Q: What does r2SCAN+rVV10 give for cubic rubidium telluride?
A: The conventional cell volume (12 atoms) is 608.8 Å³.

Task: estimate the HISS+SOC result for In5N2PAs2 (Cm, #8).
Answer: unit-cell volume 426.5 Å³ and number of formula units Z 2

Q: What does r2SCAN+rVV10 give for Tl2BaCeSe4 (P2/m)?
A: The volume of the unit cell is 257.2 Å³ and the number of formula units Z is 1.

Task: estimate the MACE-MPA-0 (machine-learned potential) result for YTaN2O (P2_1/c, #14).
Answer: volume of the unit cell 256.8 Å³ and number of atoms in the cell 20

Q: What does GGA-PBEsol give for InGaNAs (Cm, #8)?
A: The cell volume V is 298.2 Å³ and the number of atoms in the cell is 16.

Task: estimate the LDA result for rock-salt RbF (Fm-3m).
Answer: cell volume V (8 atoms) 163.7 Å³ and volume per atom 20.46 Å³

Task: estimate the r²SCAN result for InScO3 (R3m, #160).
Answer: unit cell volume (hexagonal axes) 193.7 Å³ and number of atoms in the cell 15

Q: What does GGA-PBEsol give for Nb2WMo5 (Imm2, #44)?
A: The volume of the unit cell is 253.7 Å³, the number of formula units Z is 2 and the volume per atom is 15.86 Å³.

Task: estimate the GGA-PBEsol result for Rb2HgGeSe4 (I-42m, #121).
Answer: unit-cell volume 463.0 Å³, number of formula units Z 2 and volume per atom 28.94 Å³

Task: estimate the HSE result for Nb9AsO25 (P4/n, #85).
Answer: conventional cell volume (70 atoms) 939.2 Å³ and volume per atom 13.42 Å³

Task: estimate the r²SCAN result for Li2MgZnP2 (I-42d).
Answer: volume of the unit cell 400.6 Å³ and number of formula units Z 4

Q: What does r2SCAN+rVV10 give for PdTe (palladium monotelluride) (R-3m, #166)?
A: The conventional cell volume (hexagonal axes, 12 atoms) is 271.7 Å³.

Q: What does GGA-PBEsol give for Pt3Cu4Al5 (Cmm2, #35)?
A: The cell volume (Z = 2) is 336.2 Å³.

Q: What does r2SCAN+rVV10 give for Zn3HfPN5 (Pmmn, #59)?
A: The volume of the conventional unit cell is 239.4 Å³ and the number of atoms in the cell is 20.

Q: What does r²SCAN give for Li2RaSiS4 (I-42m)?
A: The cell volume V is 367.4 Å³, the number of formula units Z is 2 and the volume per atom is 22.96 Å³.

Task: estimate the SevenNet-l3i5 (machine-learned potential) result for BaMnNiSb2 (F222, #22).
Answer: unit cell volume 494.9 Å³ and number of formula units Z 4

Task: estimate the r²SCAN result for ZrAsP (Pnma, #62).
Answer: conventional cell volume 217.8 Å³ and number of atoms in the cell 12

Task: estimate the r2SCANh result for AgCuAl2S4 (I-4, #82).
Answer: unit cell volume 316.2 Å³ and number of formula units Z 2

Q: What does r²SCAN give for Ir4Cu3Pd (C222)?
A: The cell volume (Z = 2) is 213.8 Å³.

Task: estimate the r2SCAN+rVV10 result for BaAs2P (P-1, #2).
Answer: volume of the unit cell (8 atoms) 211.0 Å³

Q: What does GGA-PBEsol give for V2Cu (P2_1/m, #11)?
A: The volume of the conventional unit cell is 74.16 Å³ and the number of atoms in the cell is 6.

Task: estimate the HSE result for ErTlSe2 (R-3m, #166).
Answer: conventional cell volume (hexagonal axes) 347.1 Å³ and number of atoms in the cell 12

Task: estimate the MACE-MPA-0 (machine-learned potential) result for Sn2AsSe (R-3m, #166).
Answer: conventional cell volume (hexagonal axes) 307.5 Å³, number of atoms in the cell 12 and volume per atom 25.63 Å³

Task: estimate the r²SCAN result for TaSi2 (tantalum disilicide) (Cmcm, #63).
Answer: volume of the unit cell 178.9 Å³ and number of atoms in the cell 12